DFT results

* orthorhombic La4 N1 Sb1 Si1 (Cmcm): r2SCAN+rVV10 La 5d electron count per atom (filled states) 1.9, La 5d-band center vs. EF (occupied states) -2.22 eV, La 4f electron count per atom (filled states) 0.2, La 4f-band center vs. EF (occupied states) -2.04 eV, Si 3p electron count per atom (filled states) 3.1, Si 3p-band center vs. EF (occupied states) -1.59 eV
* tetragonal Ag1 Ba2 In3 Mg4 (P-4m2): DFT-r2SCAN In 5p electron count per atom (filled states) 3.5, In 5p-band center vs. EF (occupied states) -1.40 eV
* tetragonal As1 Eu4 Se3 (I4/mmm): r2SCAN+rVV10 Eu 5d electron count per atom (filled states) 1.5, Eu 4f electron count per atom (filled states) 6.8, Eu 4f-band center vs. EF (occupied states) -0.26 eV, As 4s electron count per atom (filled states) 1.4, As 4s-band center vs. EF (occupied states) -9.66 eV, As 4p electron count per atom (filled states) 3.8
* Y4FeSb (C2/c): DFT-r2SCAN Y 4d electron count per atom (filled states) 2.1, Y 4d-band center vs. EF (occupied states) -1.56 eV, Fe 3d electron count per atom (filled states) 6.7, Fe 3d-band center vs. EF (occupied states) -2.46 eV, Sb 5s electron count per atom (filled states) 1.5, Sb 5s-band center vs. EF (occupied states) -9.84 eV
* hexagonal Ge2 In3 Pd1 Sr3 (P-62m): DFT-r2SCAN Pd 4d electron count per atom (filled states) 9.4, Pd 4d-band center vs. EF (occupied states) -2.78 eV, In 5s electron count per atom (filled states) 1.3, In 5s-band center vs. EF (occupied states) -5.41 eV, In 5p electron count per atom (filled states) 2.3, In 5p-band center vs. EF (occupied states) -2.47 eV
* Ni3Rh2Ga8 (Cmmm): DFT-r2SCAN Ga 4p electron count per atom (filled states) 2.1, Ga 4p-band center vs. EF (occupied states) -4.13 eV
* tetragonal Au1 Cu1 Si2 Y1 (I-4m2): DFT-r2SCAN Si 3p electron count per atom (filled states) 3.2, Si 3p-band center vs. EF (occupied states) -4.09 eV
* tetragonal Al1 Ga1 Mn2 Ni4 (P4/mmm): DFT-r2SCAN Ga 4p electron count per atom (filled states) 2.8, Ga 4p-band center vs. EF (occupied states) -4.07 eV, Al 3p electron count per atom (filled states) 2.8, Al 3p-band center vs. EF (occupied states) -4.02 eV
* cubic Fe7 Ge6 Hf4 (Im-3m): DFT-r2SCAN Ge 4p electron count per atom (filled states) 3.1, Ge 4p-band center vs. EF (occupied states) -3.63 eV
* tetragonal Ag1 Ru3 Sc4 (P4/mmm): DFT-r2SCAN Sc 3d electron count per atom (filled states) 1.8, Sc 3d-band center vs. EF (occupied states) -1.84 eV, Ru 4d electron count per atom (filled states) 7.6, Ru 4d-band center vs. EF (occupied states) -1.76 eV, Ag 4d electron count per atom (filled states) 9.7, Ag 4d-band center vs. EF (occupied states) -5.58 eV
* monoclinic Nb1 Te4 Ti1 (C2/m): r2SCAN+rVV10 Ti 3d electron count per atom (filled states) 2.9, Ti 3d-band center vs. EF (occupied states) -2.31 eV, Nb 4d electron count per atom (filled states) 4.3, Nb 4d-band center vs. EF (occupied states) -2.75 eV, Te 5s electron count per atom (filled states) 1.8, Te 5s-band center vs. EF (occupied states) -11.41 eV
* triclinic C12H17ClN2OS (P-1): r2SCAN+rVV10 N 2p electron count per atom (filled states) 3.6, normalized first moment of the occupied N 2p projected density of states about the VBM -6.03 eV, S 3p electron count per atom (filled states) 3.9, normalized first moment of the occupied S 3p projected density of states about the VBM -3.24 eV, Cl 3p electron count per atom (filled states) 5.7, normalized first moment of the occupied Cl 3p projected density of states about the VBM -1.31 eV